At the self-consistent phonons (a learned potential corrected by r²SCAN, on DFT's structure as the potential relaxed it when warm) level, orthorhombic Zn2BaO3 (Immm, #71) shows a S_vib (600 K, SCPH, r2SCAN-corrected MLIP) of 250.8 J/(mol K), a vibrational contribution to the free energy at 600 K by SCPH with an interatomic potential corrected to the r2SCAN level of -99.7 meV/atom, a mean atomic volume at 600 K by SCPH with an r²SCAN-corrected machine-learned force field of 13.63 Å3/atom and a σ^A (600 K, SCPH, r²SCAN-corrected ML potential) of 0.383.